{"compound": "AgRhSr2C", "space_group": "P4/mmm", "method": "r²SCAN", "interband ε2 (3 eV)": 7.3, "interband ε2 (5 eV)": 3.1}
{"compound": "K2Mn3H4P4O12", "space_group": "R-3m", "method": "HSE", "calculated least direct gap [eV]": 5.85}